Computed values

When LuSc3Mn4Si4 (space group Pm, monoclinic) is calculated with r²SCAN+rVV10, from the Fermi surface, the mean intraband plasma frequency is 1.46 eV.

We ran r²SCAN, from the Fermi surface on Y2S (space group P4/nmm, tetragonal) and found that its mean intraband plasma frequency is 2.46 eV.

We ran r²SCAN, from the Fermi surface on L12 Zr3In and found that its mean intraband plasma frequency is 3.81 eV.

When Y2Mg2Ru (space group I4/mmm, tetragonal) is calculated with r²SCAN+rVV10, from the Fermi surface, the mean intraband plasma frequency is 4.46 eV.

When NaSrGe2O6 (space group Fm-3m, cubic) is calculated with r²SCAN+rVV10, from the Fermi surface, the mean intraband plasma frequency is 1.79 eV.